Computed values

GGA-PBEsol run on monoclinic MnMoF5 [#15] finished: unit cell volume (Z = 4) = 397.9 Å³